crystal, space group, method, electron–hole binding energy of the lowest direct excitonic state [eV], first bright exciton energy E_X [eV], refractive index at λ = 589 nm from the Bethe–Salpeter equation
rhombohedral FrKBr2, R-3m, HSE06+BSE, 0.717, 4.394, 1.815